First-principles data

1. Sc$_4$C$_2$PS in #187: r²SCAN Sc 3d orbital occupancy per atom 1.7, C 2p orbital occupancy per atom 3.5, DOS-weighted average of E − E$_F$ over occupied C 2p states -1.27 eV, P 3p orbital occupancy per atom 3.8, DOS-weighted average of E − E$_F$ over occupied P 3p states -2.23 eV, S 3p orbital occupancy per atom 4.8